Computed values

Q: What does r2SCAN+U give for trigonal MgMnTeO6 (space group No. 163) (for T = 600 K)?
A: The median vg (heat carriers, highest-κ direction) is 3.2 km/s and the median lifetime of phonons carrying heat along the best-conducting direction is 4.5 ps.

Task: estimate the r2SCAN+rVV10 result for NaLaSe2 (space group R-3m) (at 300 K).
Answer: median vg (heat carriers, highest-κ direction) 1.5 km/s and median lifetime of phonons carrying heat along the best-conducting direction 9.7 ps

Task: estimate the r2SCAN+U result for monoclinic MnPtSbO6 (space group No. 15) (for T = 300 K).
Answer: median speed of the phonons responsible for heat conduction along the hardest heat-flow direction 1.6 km/s and median lifetime of heat-carrying phonons along the direction of lowest thermal conductivity 15 ps

Q: What does r2SCAN+rVV10 give for monoclinic Sn3S4 (space group No. 12) (for T = 300 K)?
A: The median vg (heat carriers, highest-κ direction) is 1.8 km/s and the median lifetime of phonons carrying heat along the best-conducting direction is 3.0 ps.